Calculated properties

Cs3AuTe (Cmc21) was studied in GGA-PBE, where its conventional cell volume equals 1126 Å³, its number of formula units Z equals 4 and its volume per atom equals 56.29 Å³.
Within r²SCAN, ScTiRuIr (F-43m) is found to have a conventional cell volume (16 atoms) of 246.9 Å³.
V6MnSi (Pm-3) was studied in r²SCAN, where its conventional cell volume equals 102.6 Å³ and its number of atoms in the cell equals 8.
BaMg4Zn (Pmma) was studied in r²SCAN, where its conventional cell volume equals 327.0 Å³ and its number of formula units Z equals 2.
PbSn4O9 (C2) was studied in GGA-PBEsol, where its conventional cell volume (28 atoms) equals 435.8 Å³.
ScOF (Pnma) was studied in DFT-LDA, where its conventional cell volume (12 atoms) equals 126.1 Å³ and its volume per atom equals 10.51 Å³.
Within OFR2, Mg2RuInGa2 (C2/m) is found to have a conventional cell volume of 211.9 Å³ and a number of atoms in the cell of 12.
Within r²SCAN, ScRhCu2 (P3) is found to have a conventional cell volume (Z = 20) of 1129 Å³ and a volume per atom of 14.11 Å³.